Calculated properties

r²SCAN+rVV10 shifted to the HSE06 gap predicts that HoH₂Br in R3̄m has a long-wavelength index of refraction of 2.26, an electronic dielectric constant of 5.11, a n at 589 nm of 2.41, a Δn(λ → ∞) of 0.151, a birefringence (λ = 589 nm) of 0.256 and an optical absorption edge at 1 μm⁻¹ (direct transitions only) of 2.73 eV. r²SCAN shifted to the HSE06 gap gives the lead zirconium oxide PbZrO₃ in Pnma a long-wavelength index of refraction of 2.37, an electronic dielectric constant of 5.62, a n at 589 nm of 2.46, a Δn(λ → ∞) of 0.024, a birefringence (λ = 589 nm) of 0.026 and an Abbe no. of 21. As measured, PbZrO3 (Pbam) has a refractive index of 2.2 (at 589 nm, greatest principal value) and an electronic permittivity of 4.8. r²SCAN+rVV10 shifted to the HSE06 gap gives marshite (CuI) a long-wavelength index of refraction of 2.31, an electronic dielectric constant of 5.32, a n at 589 nm of 2.42, an optical absorption edge at 1 μm⁻¹ (direct transitions only) of 2.74 eV, a computed offset of the absorption onset above the band gap of 0.03 eV and an optical absorption edge at 10 μm⁻¹ (direct transitions only) of 4.04 eV. Experimentally, CuI (F-43m) has a refractive index of 2.346 (cubic, at 589 nm) and an electronic permittivity of 5.5 (optical dielectric constant). r²SCAN shifted to the HSE06 gap predicts that LiNbCoGa intermetallic in F4̄3m has a long-wavelength index of refraction of 4.70, an electronic dielectric constant of 22.1, a n at 589 nm of 7.48, an optical absorption edge at 1 μm⁻¹ (direct transitions only) of 1.70 eV, a computed offset of the absorption onset above the band gap of 0.36 eV and an optical absorption edge at 10 μm⁻¹ (direct transitions only) of 2.07 eV.